Computed values

Crystal	Symmetry	Case	Functional	Remark	Result
BaCdP2O7 (barium cadmium pyrophosphate)	P-1, no. 2	conduction-band electrons	r²SCAN + SOC	-	S at carrier concentration 1e+18 cm⁻³ and T = 600 K -514 μV/K; S at carrier concentration 1e+19 cm⁻³ and T = 600 K -318 μV/K; S at carrier concentration 1e+20 cm⁻³ and T = 600 K -142 μV/K
SrBi2O4	C2/m	electrons	r²SCAN + SOC	-	S at carrier concentration 1e+18 cm⁻³ and T = 600 K -607 μV/K; S at carrier concentration 1e+19 cm⁻³ and T = 600 K -409 μV/K; S at carrier concentration 1e+20 cm⁻³ and T = 600 K -214 μV/K; S at carrier concentration 1e+21 cm⁻³ and T = 600 K -61 μV/K
AgGeSiP3	Cm	holes	HSE06 + SOC	-	S at carrier concentration 1e+18 cm⁻³ and T = 600 K -25 μV/K; S at carrier concentration 1e+19 cm⁻³ and T = 600 K 294 μV/K; S at carrier concentration 1e+20 cm⁻³ and T = 600 K 184 μV/K; S at carrier concentration 1e+21 cm⁻³ and T = 600 K 47 μV/K
Pb2(C2O4)Cl2	C2/m, no. 12	conduction-band electrons	HSE06 + SOC	-	S at carrier concentration 1e+18 cm⁻³ and T = 600 K -732 μV/K; S at carrier concentration 1e+19 cm⁻³ and T = 600 K -534 μV/K; S at carrier concentration 1e+20 cm⁻³ and T = 600 K -337 μV/K; S at carrier concentration 1e+21 cm⁻³ and T = 600 K -146 μV/K
huntite-type holmium aluminum borate	-	holes	r²SCAN + SOC	The holes are so heavy that they may hop rather than move in bands, which the calculation assumes	S at carrier concentration 1e+18 cm⁻³ and T = 600 K 900 μV/K; S at carrier concentration 1e+19 cm⁻³ and T = 600 K 703 μV/K; S at carrier concentration 1e+20 cm⁻³ and T = 600 K 505 μV/K; S at carrier concentration 1e+21 cm⁻³ and T = 600 K 311 μV/K
BaPd(PO4)2	C2/m, no. 12	conduction-band electrons	r²SCAN + SOC	The undoped crystal's own electrons and holes change the coefficient by 10 μV/K or more up to 10¹⁸ per cm³ at 900 K, and the second set's often at heavier doping and lower temperature too. Those values hang on the gap, and on giving electrons and holes the same relaxation time. r2SCAN usually makes a gap too narrow. HSE06 gives these bands a gap of 2.62 eV	S at carrier concentration 1e+18 cm⁻³ and T = 600 K -756 μV/K; S at carrier concentration 1e+19 cm⁻³ and T = 600 K -557 μV/K; S at carrier concentration 1e+20 cm⁻³ and T = 600 K -359 μV/K; S at carrier concentration 1e+21 cm⁻³ and T = 600 K -165 μV/K
LaCuOS (lanthanum copper oxysulfide)	P4/nmm, no. 129	conduction-band electrons	HSE06 + SOC	-	S at carrier concentration 1e+18 cm⁻³ and T = 600 K -554 μV/K; S at carrier concentration 1e+19 cm⁻³ and T = 600 K -357 μV/K; S at carrier concentration 1e+20 cm⁻³ and T = 600 K -169 μV/K; S at carrier concentration 1e+21 cm⁻³ and T = 600 K -76 μV/K
beta-quartz-type aluminium phosphate	-	holes	r²SCAN + SOC	The holes are so heavy that they may hop rather than move in bands, which the calculation assumes	S at carrier concentration 1e+18 cm⁻³ and T = 600 K 851 μV/K; S at carrier concentration 1e+19 cm⁻³ and T = 600 K 653 μV/K; S at carrier concentration 1e+20 cm⁻³ and T = 600 K 454 μV/K; S at carrier concentration 1e+21 cm⁻³ and T = 600 K 256 μV/K
Cu2GeSe3 (copper germanium selenide)	Cc, no. 9	holes	r²SCAN + SOC	The undoped crystal's own electrons and holes change the coefficient by 10 μV/K or more up to 10¹⁹ per cm³ at 300 K, up to 10²⁰ at 600 K and up to 10²⁰ at 900 K, and the second set's often at heavier doping and lower temperature too. Those values, of which some even have their sign reversed, hang on the gap, and on giving electrons and holes the same relaxation time. r2SCAN usually makes a gap too narrow. HSE06 gives these bands a gap of 0.42 eV	S at carrier concentration 1e+18 cm⁻³ and T = 600 K -35 μV/K; S at carrier concentration 1e+19 cm⁻³ and T = 600 K 14 μV/K; S at carrier concentration 1e+20 cm⁻³ and T = 600 K 196 μV/K; S at carrier concentration 1e+21 cm⁻³ and T = 600 K 100 μV/K
LiBa4CuO4(CO3)2	I-42m, no. 121	conduction-band electrons	HSE06 + SOC	-	S at carrier concentration 1e+18 cm⁻³ and T = 600 K -681 μV/K; S at carrier concentration 1e+19 cm⁻³ and T = 600 K -482 μV/K; S at carrier concentration 1e+20 cm⁻³ and T = 600 K -284 μV/K; S at carrier concentration 1e+21 cm⁻³ and T = 600 K -93 μV/K
LiHSO4 (lithium hydrogen sulfate)	P21/c, no. 14	conduction-band electrons	r²SCAN + SOC	-	S at carrier concentration 1e+18 cm⁻³ and T = 600 K -519 μV/K; S at carrier concentration 1e+19 cm⁻³ and T = 600 K -323 μV/K; S at carrier concentration 1e+20 cm⁻³ and T = 600 K -143 μV/K
MgSc2HfO6	R3, no. 146	holes	HSE06 + SOC	The holes are so heavy that they may hop rather than move in bands, which the calculation assumes	S at carrier concentration 1e+18 cm⁻³ and T = 600 K 874 μV/K; S at carrier concentration 1e+19 cm⁻³ and T = 600 K 675 μV/K; S at carrier concentration 1e+20 cm⁻³ and T = 600 K 477 μV/K; S at carrier concentration 1e+21 cm⁻³ and T = 600 K 280 μV/K
CaMg3O4	Pmmm, no. 47	holes	HSE06 + SOC	-	S at carrier concentration 1e+18 cm⁻³ and T = 600 K 736 μV/K; S at carrier concentration 1e+19 cm⁻³ and T = 600 K 538 μV/K; S at carrier concentration 1e+20 cm⁻³ and T = 600 K 342 μV/K; S at carrier concentration 1e+21 cm⁻³ and T = 600 K 169 μV/K
MoTe2	P-6m2	holes	HSE06 + SOC	-	S at carrier concentration 1e+18 cm⁻³ and T = 600 K 637 μV/K; S at carrier concentration 1e+19 cm⁻³ and T = 600 K 440 μV/K; S at carrier concentration 1e+20 cm⁻³ and T = 600 K 253 μV/K; S at carrier concentration 1e+21 cm⁻³ and T = 600 K 102 μV/K
tetragonal silver mercury iodide	-	conduction-band electrons	HSE06 + SOC	-	S at carrier concentration 1e+18 cm⁻³ and T = 600 K -417 μV/K; S at carrier concentration 1e+19 cm⁻³ and T = 600 K -227 μV/K; S at carrier concentration 1e+20 cm⁻³ and T = 600 K -91 μV/K
K2MgCl4	I4/mmm, no. 139	holes	r²SCAN + SOC	-	S at carrier concentration 1e+18 cm⁻³ and T = 600 K 793 μV/K; S at carrier concentration 1e+19 cm⁻³ and T = 600 K 594 μV/K; S at carrier concentration 1e+20 cm⁻³ and T = 600 K 397 μV/K; S at carrier concentration 1e+21 cm⁻³ and T = 600 K 210 μV/K